Simulation summary

Task: estimate the r2SCAN+U result for FeVP2O8F2 (P-1, triclinic) (absolute temperature 600 K).
Answer: 100 × F_cubic/F_harmonic at classical thermal displacements 20, four-phonon percentage of the total scattering rate of heat-carrying phonons 19 and percent of lattice heat conduction due to interband phonon tunneling 23

Q: What does r2SCAN+U give for h-MnLiBO3 (absolute temperature 600 K)?
A: The 100 × F_cubic/F_harmonic at classical thermal displacements is 22, the four-phonon percentage of the total scattering rate of heat-carrying phonons is 22 and the percent of lattice heat conduction due to interband phonon tunneling is 14.

Q: What does r2SCAN give for InGeSbO6 (P4_2nm, tetragonal) (absolute temperature 300 K)?
A: The 100 × F_cubic/F_harmonic at classical thermal displacements is 13, the four-phonon percentage of the total scattering rate of heat-carrying phonons is 3 and the percent of lattice heat conduction due to interband phonon tunneling is 2.

Task: estimate the r2SCAN+U result for MoSnCrO6 (P4_2nm, tetragonal) (absolute temperature 600 K).
Answer: 100 × F_cubic/F_harmonic at classical thermal displacements 19, four-phonon percentage of the total scattering rate of heat-carrying phonons 5 and percent of lattice heat conduction due to interband phonon tunneling 6

Q: What does r2SCAN+rVV10 give for CuTeSeCl (P21/c) (at 300 K)?
A: The 100 × F_cubic/F_harmonic at classical thermal displacements is 23, the four-phonon percentage of the total scattering rate of heat-carrying phonons is 10 and the percent of lattice heat conduction due to interband phonon tunneling is 6.

Q: What does r2SCAN give for E-type Ho2Si2O7 (Pnma, orthorhombic) (absolute temperature 600 K)?
A: The 100 × F_cubic/F_harmonic at classical thermal displacements is 18, the four-phonon percentage of the total scattering rate of heat-carrying phonons is 8 and the percent of lattice heat conduction due to interband phonon tunneling is 18.

Q: What does r2SCAN give for ordered Sr0.5Ca1.5Ge (Pmc2_1, orthorhombic) (absolute temperature 300 K)?
A: The 100 × F_cubic/F_harmonic at classical thermal displacements is 17, the four-phonon percentage of the total scattering rate of heat-carrying phonons is 11 and the percent of lattice heat conduction due to interband phonon tunneling is 15.

Task: estimate the r2SCAN result for In2BiSbO8 (Cmmm, orthorhombic) (absolute temperature 300 K).
Answer: 100 × F_cubic/F_harmonic at classical thermal displacements 14, four-phonon percentage of the total scattering rate of heat-carrying phonons 8 and percent of lattice heat conduction due to interband phonon tunneling 2

Task: estimate the r2SCAN result for SmSF (P4/nmm) (at 600 K).
Answer: 100 × F_cubic/F_harmonic at classical thermal displacements 20, four-phonon percentage of the total scattering rate of heat-carrying phonons 10 and percent of lattice heat conduction due to interband phonon tunneling 9

Task: estimate the r2SCAN+rVV10 result for BaTeF (C2/m, monoclinic) (absolute temperature 300 K).
Answer: 100 × F_cubic/F_harmonic at classical thermal displacements 23, four-phonon percentage of the total scattering rate of heat-carrying phonons 10 and percent of lattice heat conduction due to interband phonon tunneling 6

Q: What does r2SCAN give for alpha-ZnP2O6 (absolute temperature 300 K)?
A: The 100 × F_cubic/F_harmonic at classical thermal displacements is 14, the four-phonon percentage of the total scattering rate of heat-carrying phonons is 15 and the percent of lattice heat conduction due to interband phonon tunneling is 9.

Task: estimate the r2SCAN result for ScYO3 (Ibca, orthorhombic) (absolute temperature 600 K).
Answer: 100 × F_cubic/F_harmonic at classical thermal displacements 20, four-phonon percentage of the total scattering rate of heat-carrying phonons 5 and percent of lattice heat conduction due to interband phonon tunneling 25

Task: estimate the r2SCAN+U result for MnMgP2O7 (C2, monoclinic) (absolute temperature 300 K).
Answer: 100 × F_cubic/F_harmonic at classical thermal displacements 13

Task: estimate the r2SCAN result for GaScZnO4 (Imma, orthorhombic) (absolute temperature 300 K).
Answer: 100 × F_cubic/F_harmonic at classical thermal displacements 17, four-phonon percentage of the total scattering rate of heat-carrying phonons 5 and percent of lattice heat conduction due to interband phonon tunneling 4

Task: estimate the r2SCAN result for RuGaSbO6 (P4_2nm, tetragonal) (absolute temperature 300 K).
Answer: 100 × F_cubic/F_harmonic at classical thermal displacements 12, four-phonon percentage of the total scattering rate of heat-carrying phonons 3 and percent of lattice heat conduction due to interband phonon tunneling 1

Q: What does r2SCAN+rVV10 give for Rb2Th2S5 (Cmce) (at 600 K)?
A: The 100 × F_cubic/F_harmonic at classical thermal displacements is 24, the four-phonon percentage of the total scattering rate of heat-carrying phonons is 10 and the percent of lattice heat conduction due to interband phonon tunneling is 23.

Task: estimate the r2SCAN result for GaN (P4_2/mnm, tetragonal) (absolute temperature 600 K).
Answer: 100 × F_cubic/F_harmonic at classical thermal displacements 20, four-phonon percentage of the total scattering rate of heat-carrying phonons 11 and percent of lattice heat conduction due to interband phonon tunneling 0.00

Q: What does r2SCAN give for zinc-blende GaP (F-43m, cubic) (absolute temperature 300 K)?
A: The 100 × F_cubic/F_harmonic at classical thermal displacements is 15, the four-phonon percentage of the total scattering rate of heat-carrying phonons is 15 and the percent of lattice heat conduction due to interband phonon tunneling is 0.00.

Q: What does r2SCAN+U give for Mn5Sr5O13 (P4/m, tetragonal) (absolute temperature 600 K)?
A: The 100 × F_cubic/F_harmonic at classical thermal displacements is 22, the four-phonon percentage of the total scattering rate of heat-carrying phonons is 12 and the percent of lattice heat conduction due to interband phonon tunneling is 32.

Task: estimate the r2SCAN result for InSr2SbO6 (P2_1/c, monoclinic) (absolute temperature 600 K).
Answer: 100 × F_cubic/F_harmonic at classical thermal displacements 21, four-phonon percentage of the total scattering rate of heat-carrying phonons 17 and percent of lattice heat conduction due to interband phonon tunneling 28

Task: estimate the r2SCAN+rVV10 result for AuAsSe (Cm) (at 300 K).
Answer: 100 × F_cubic/F_harmonic at classical thermal displacements 19, four-phonon percentage of the total scattering rate of heat-carrying phonons 10 and percent of lattice heat conduction due to interband phonon tunneling 0.00

Task: estimate the r2SCAN result for monoclinic Sc2O3 (absolute temperature 600 K).
Answer: 100 × F_cubic/F_harmonic at classical thermal displacements 19, four-phonon percentage of the total scattering rate of heat-carrying phonons 17 and percent of lattice heat conduction due to interband phonon tunneling 33

Task: estimate the r2SCAN+rVV10 result for ThHTeI (R3m, rhombohedral) (absolute temperature 300 K).
Answer: 100 × F_cubic/F_harmonic at classical thermal displacements 17, four-phonon percentage of the total scattering rate of heat-carrying phonons 6 and percent of lattice heat conduction due to interband phonon tunneling 0.00

Q: What does r2SCAN give for La3YO6 (R-3) (at 300 K)?
A: The 100 × F_cubic/F_harmonic at classical thermal displacements is 14, the four-phonon percentage of the total scattering rate of heat-carrying phonons is 3 and the percent of lattice heat conduction due to interband phonon tunneling is 6.

Task: estimate the r2SCAN result for W2ScAgO8 (C2/c, monoclinic) (absolute temperature 600 K).
Answer: 100 × F_cubic/F_harmonic at classical thermal displacements 20, four-phonon percentage of the total scattering rate of heat-carrying phonons 16 and percent of lattice heat conduction due to interband phonon tunneling 29

Q: What does r2SCAN+U give for AlGaCoO4 (P4_1, tetragonal) (absolute temperature 300 K)?
A: The 100 × F_cubic/F_harmonic at classical thermal displacements is 14, the four-phonon percentage of the total scattering rate of heat-carrying phonons is 2 and the percent of lattice heat conduction due to interband phonon tunneling is 2.

Q: What does r2SCAN give for sulfospurrite (Ca5Si2O12S) (absolute temperature 300 K)?
A: The 100 × F_cubic/F_harmonic at classical thermal displacements is 14.

Q: What does r2SCAN+U give for LiNbO3-type ScFeO3 (absolute temperature 600 K)?
A: The 100 × F_cubic/F_harmonic at classical thermal displacements is 21, the four-phonon percentage of the total scattering rate of heat-carrying phonons is 9 and the percent of lattice heat conduction due to interband phonon tunneling is 14.

Q: What does r2SCAN+rVV10 give for MnSrBaS3 (Pnma, orthorhombic) (absolute temperature 300 K)?
A: The 100 × F_cubic/F_harmonic at classical thermal displacements is 19, the four-phonon percentage of the total scattering rate of heat-carrying phonons is 5 and the percent of lattice heat conduction due to interband phonon tunneling is 6.

Task: estimate the r2SCAN result for Ga2MgSiAs4 (I-42m, tetragonal) (absolute temperature 300 K).
Answer: 100 × F_cubic/F_harmonic at classical thermal displacements 17, four-phonon percentage of the total scattering rate of heat-carrying phonons 9 and percent of lattice heat conduction due to interband phonon tunneling 0.00

Task: estimate the r2SCAN result for ordered CuGa0.5Al0.5Se2 (I-42m, tetragonal) (absolute temperature 300 K).
Answer: 100 × F_cubic/F_harmonic at classical thermal displacements 21, four-phonon percentage of the total scattering rate of heat-carrying phonons 16 and percent of lattice heat conduction due to interband phonon tunneling 2

Q: What does r2SCAN+rVV10 give for InMg2AgSe4 (Cm, monoclinic) (absolute temperature 300 K)?
A: The 100 × F_cubic/F_harmonic at classical thermal displacements is 24, the four-phonon percentage of the total scattering rate of heat-carrying phonons is 31 and the percent of lattice heat conduction due to interband phonon tunneling is 11.